Calculated properties

TiNbWAl (F$\bar{4}$3m), neutral Ti$_\text{W}$, supercell of 32 atoms | r²SCAN-L | density of states within about 0.4 eV of the Fermi level: 0.695 states/eV per atom